## Cs6H2Br3Cl (C2/m)
r2SCAN+rVV10 results
electric field gradient Vzz at H: -0.012 ×10²¹ V/m²
H quadrupolar asymmetry parameter ηQ: 0.27
H quadrupolar coupling constant CQ (absolute value): 0.0008 MHz
H NQR frequency ν_NQR (highest line): 0.0007 MHz
electric field gradient Vzz at Cl: -0.53 ×10²¹ V/m²
Cl quadrupolar asymmetry parameter ηQ: 0.17

## La2BC2 (I4/mmm)
r2SCAN meta-GGA results
electric field gradient Vzz at La: 24.1 ×10²¹ V/m²
La quadrupolar asymmetry parameter ηQ: 0.00
La quadrupolar coupling constant CQ (absolute value): 120 MHz
La NQR frequency ν_NQR (highest line): 25.7 MHz
electric field gradient Vzz at B: -3.08 ×10²¹ V/m²
B quadrupolar asymmetry parameter ηQ: 0.00

## HfW2/AlGaN2(0001)
r2SCAN with HSE06 band edges results
remark: this method failed its lab check
Schottky barrier height for electrons: 0.78 eV
Schottky barrier height for holes: 3.40 eV

## CaScS2F (P4/nmm)
r2SCAN meta-GGA results
average volume per atom: 18.5 Å3/atom

## oxygen (P4_2/mnm), at 3 GPa
HSE06+D3 results
remark: doubtful: two programs disagree under rVV10
lowest zone-center optical phonon frequency (negative if imaginary): 40.81 cm^-1

## MgWPt6 (Fm-3m)
r2SCAN meta-GGA results
imaginary dielectric function ε2 (interband only) at 3 eV: 19
imaginary dielectric function ε2 (interband only) at 5 eV: 7.1

## Rb2AgNbS4 (Fddd)
HSE06 hybrid DFT results
calculated E_gap: 3.13 eV

## Ga2GeTe4 (P21)
r2SCAN+rVV10 results
E_form: -0.27 eV atom⁻¹

## NiPd3S4 (P42/m), at 300 K
r2SCAN meta-GGA results
single-grain lattice thermal conductivity κl (a axis, 100 nm grain): 9.9 W/mK
grain-interior phonon thermal conductivity parallel to b at 100 nm grain size: 9.9 W/mK
κL along c in a single 100 nm grain: 7.1 W/mK

## SrSbO3 (P21/c)
r2SCAN meta-GGA results
effective mass of holes in the b direction: 0.69 mₑ
hole effective mass along the a axis: 0.86 mₑ
hole effective mass perpendicular to the ab plane: 2.5 mₑ

## AgSn4Se5 (I4/m), (110) surface plane, 6.5 Å film
r2SCAN+SOC results
electron work function: 4.50 eV

## SrMg(111) on an InGa3N4(010) [wurtzite (11-20)] substrate
r2SCAN+rVV10 results
remark: this method failed a lab check: work of separation
work per unit area to separate the interface into two free surfaces: 2.08 J/m2

## non-crystalline Ge46As11Se31S12 (at.%)
r2SCAN+rVV10 results
remark: a learned potential made the glass; this method failed its lab check; its conductivities tend to be low
Allen-Feldman thermal conductivity at 100 K: 0.181 W/mK
Allen-Feldman thermal conductivity at 150 K: 0.197 W/mK
Allen-Feldman thermal conductivity at 200 K: 0.203 W/mK
Allen-Feldman thermal conductivity at 250 K: 0.206 W/mK
Allen-Feldman thermal conductivity at 400 K: 0.210 W/mK
Allen-Feldman thermal conductivity at 500 K: 0.211 W/mK

## P-62m TaN(10-10) on P63/mcm Sc5Si3(10-10)
r2SCAN+rVV10 results
work per unit area to separate the interface into two free surfaces: 3.86 J/m2
minimum atom–atom distance between film and substrate: 2.10 Å
contact potential difference: 0.68 eV

## GaV2O4 (I4_1/amd)
r2SCAN+U results
largest site-resolved magnetic moment: 1.83 Bohr magnetons
Js: 0.00 T
absolute spin polarisation at the Fermi level: 0.00 %

## CuGaI4 (I-4), hole transport
r2SCAN+SOC results
absolute Seebeck coefficient S(T = 900 K) at doping level N = 1e+18 cm⁻³: 735 μV/K
absolute Seebeck coefficient S(T = 900 K) at doping level N = 1e+19 cm⁻³: 537 μV/K
absolute Seebeck coefficient S(T = 900 K) at doping level N = 1e+20 cm⁻³: 340 μV/K
absolute Seebeck coefficient S(T = 900 K) at doping level N = 1e+21 cm⁻³: 156 μV/K